KNi2Te2 in Fmmm, No. 69 by PBEsol+DMFT → electronic heat capacity coefficient γ 18.170 mJ/(mol K²)
Ca(BF4)3 in P6_3/m, No. 176 by r²SCAN → isochoric heat capacity (50 K) 88 J/(mol K), isochoric heat capacity (100 K) 155 J/(mol K), isochoric heat capacity (200 K) 235 J/(mol K), isochoric heat capacity (298 K) 286 J/(mol K), isochoric heat capacity (600 K) 357 J/(mol K), isochoric heat capacity (1000 K) 382 J/(mol K)
MoPt3Zn2 in P4/mmm, No. 123 by PBEsol+DMFT → electronic heat capacity coefficient γ 7.182 mJ/(mol K²)
V8O15 in P-1, No. 2 by r²SCAN, quasi-harmonic to first order, at constant pressure, with the electrons' part, if any → heat capacity at constant pressure at 300 K by r2SCAN 451 J/(mol K)
Mg4NiPt5 in P4/mmm, No. 123 by r²SCAN → energy above hull 34 meV/atom, cohesive energy 4.72 eV/atom, states at Fermi level 0.45 per eV per atom, unenhanced Sommerfeld coefficient 10.6 mJ/(mol K²), density 12.53 g/cm³, formation energy with spin-orbit coupling -0.697 eV/atom
Cu3Al with Pt on 9 of 18 Cu sites by r²SCAN (remark: it fails the test of stability) → volume change on forming from the elements -4.17 %, heat of formation -0.633 eV/atom, energy above competing phases 0.0011 eV/atom
FePdAu2 in P4/mmm, No. 123 by r²SCAN → energy above hull 57 meV/atom, cohesive energy 3.93 eV/atom, states at Fermi level 0.45 per eV per atom, unenhanced Sommerfeld coefficient 4.20 mJ/(mol K²), density 14.78 g/cm³, formation energy with spin-orbit coupling -0.048 eV/atom
SrAuF4 in I4/mcm, No. 140 by r²SCAN → isochoric heat capacity (50 K) 37.8 J/(mol K), isochoric heat capacity (100 K) 81.0 J/(mol K), isochoric heat capacity (200 K) 120.6 J/(mol K), isochoric heat capacity (298 K) 135.0 J/(mol K), isochoric heat capacity (600 K) 145.8 J/(mol K), isochoric heat capacity (1000 K) 148.2 J/(mol K)
CePtBi in F-43m, No. 216 by r²SCAN+rVV10 → vibrational entropy (50 K) 24.3 J/(mol K), vibrational entropy (100 K) 61.5 J/(mol K), vibrational entropy (200 K) 108.9 J/(mol K), vibrational entropy (298 K) 137.7 J/(mol K), vibrational entropy (600 K) 189.6 J/(mol K), vibrational entropy (1000 K) 227.7 J/(mol K)
CrCoPt2 in P4/mmm, No. 123 by r²SCAN → isochoric heat capacity (50 K) 27.6 J/(mol K), isochoric heat capacity (100 K) 64.4 J/(mol K), isochoric heat capacity (200 K) 88.4 J/(mol K), isochoric heat capacity (298 K) 94.4 J/(mol K), isochoric heat capacity (600 K) 98.4 J/(mol K), isochoric heat capacity (1000 K) 99.2 J/(mol K)
Sr2Pt4SbAs3 in P-4m2, No. 115 by r²SCAN → energy above hull 103 meV/atom, cohesive energy 4.55 eV/atom, states at Fermi level 0.52 per eV per atom, unenhanced Sommerfeld coefficient 12.2 mJ/(mol K²), density 10.35 g/cm³, formation energy with spin-orbit coupling -0.779 eV/atom
BaCdSbF in P4/nmm, No. 129 by r²SCAN+rVV10 → vibrational entropy (50 K) 27.6 J/(mol K), vibrational entropy (100 K) 70.0 J/(mol K), vibrational entropy (200 K) 128.8 J/(mol K), vibrational entropy (298 K) 166.4 J/(mol K), vibrational entropy (600 K) 234.8 J/(mol K), vibrational entropy (1000 K) 285.6 J/(mol K)
CoRuAg16 in C2/m, No. 12 by PBEsol+DMFT → electronic heat capacity coefficient γ 17.06 mJ/(mol K²)
InNb6S8 in P-3 by r²SCAN → energy above hull 0.0 meV/atom, cohesive energy 5.53 eV/atom, states at Fermi level 0.19 per eV per atom, unenhanced Sommerfeld coefficient 6.9 mJ/(mol K²), density 5.60 g/cm³
RhAg2Zn4 in I4/mmm, No. 139 by PBEsol+DMFT → electronic heat capacity coefficient γ 5.859 mJ/(mol K²)
Pd8Au in I4/mmm by r²SCAN → energy above hull 7 meV/atom, cohesive energy 4.04 eV/atom, states at Fermi level 1.53 per eV per atom, unenhanced Sommerfeld coefficient 32.40 mJ/(mol K²), density 12.7 g/cm³, formation energy with spin-orbit coupling -0.023 eV/atom
Y2NiPt3Ge4 in P-4m2 by r²SCAN → energy above hull 24 meV/atom, cohesive energy 5.42 eV/atom, states at Fermi level 0.59 per eV per atom, unenhanced Sommerfeld coefficient 13.9 mJ/(mol K²), density 10.33 g/cm³, formation energy with spin-orbit coupling -0.866 eV/atom
amorphous C60Si31H9 at 2.423 g/cm³ by r²SCAN+rVV10 (remark: a learned potential made the glass) → vibrational entropy at 300 K 1.088 k_B per atom, zero-point energy 135 meV/atom
Au2CuGa in Amm2, No. 38 by r²SCAN → energy above hull 46 meV/atom, cohesive energy 3.49 eV/atom, states at Fermi level 0.26 per eV per atom, unenhanced Sommerfeld coefficient 2.40 mJ/(mol K²), density 14.14 g/cm³, formation energy with spin-orbit coupling -0.100 eV/atom
Mg3AgAu2 in P-3m1, No. 164 by r²SCAN → energy above hull 0.0 meV/atom, cohesive energy 2.97 eV/atom, states at Fermi level 0.26 per eV per atom, unenhanced Sommerfeld coefficient 3.72 mJ/(mol K²), density 9.02 g/cm³, formation energy with spin-orbit coupling -0.501 eV/atom
Pt2Te in P6_3/mmc, No. 194 by r²SCAN → energy above hull 65 meV/atom, cohesive energy 4.73 eV/atom, states at Fermi level 0.50 per eV per atom, unenhanced Sommerfeld coefficient 3.51 mJ/(mol K²), density 14.65 g/cm³, formation energy with spin-orbit coupling -0.140 eV/atom
Sr6Mg23Bi in Fm-3m, No. 225 by r²SCAN, quasi-harmonic to first order, at constant pressure, with the electrons' part, if any → heat capacity at constant pressure at 300 K by r2SCAN 741 J/(mol K)
MoBr4 (molybdenum tetrabromide) in C2/m, No. 12, uniaxial strain ε = +0.8% along [001] by PBEsol+DMFT → electronic heat capacity coefficient γ 23.700 mJ/(mol K²)
ZrTaN2 in P-3m1 by PET-OMAD-S (machine-learned potential) → lowest optical phonon at the zone centre (negative if imaginary) 127.4 cm⁻¹, mean linear thermal expansion coefficient at 300 K 7.203 10⁻⁶/K, thermal expansion coefficient across the c axis at 300 K 13.51 10⁻⁶/K, thermal expansion coefficient along the c axis at 300 K -5.405 10⁻⁶/K, mean Grüneisen parameter at 300 K 1.998, heat capacity at constant pressure at 300 K 78.88 J/(mol K)